crystal  symmetry  functional  result
CaZn3O4  R-3m  PET-OMat-S (machine-learned potential)  volume of the unit cell (hexagonal axes, Z = 3) 266.0 Å³; volume per atom 11.08 Å³
rhombohedral GeSe  R3m  GGA-PBEsol  unit cell volume (hexagonal axes) 130.4 Å³; number of formula units Z 3